Simulation summary

DFT-PBEsol gives TaInAs [C2] a unit cell volume (Z = 6) of 337.9 Å³. DFT-PBEsol predicts that Ba3Ge4 [Immm] has a unit cell volume (14 atoms) of 410.9 Å³. SevenNet-0 (machine-learned potential) predicts that ordered Hf$_{0.5}$Zr$_{0.5}$O$_2$ [Pc] has a unit-cell volume (12 atoms) of 138.0 Å³. DFT-PBEsol predicts that BaAg2SnS4 [I222] has a unit cell volume of 387.8 Å³ and a number of formula units Z of 2. r²SCAN+rVV10 predicts that VZn2 [Cmmm] has a unit cell volume (12 atoms) of 165.4 Å³. DFT (r2SCAN) predicts that LiBiSe$_2$ [R-3m] has a unit cell volume (hexagonal axes) of 291.7 Å³, a number of formula units Z of 3 and a volume per atom of 24.31 Å³. DFT (r2SCAN) gives NaZnP [P-6m2] a volume of the unit cell of 61.47 Å³ and a number of atoms in the cell of 3. r²SCANh predicts that TbIG (terbium iron garnet) has a unit cell volume (Z = 8) of 1891 Å³.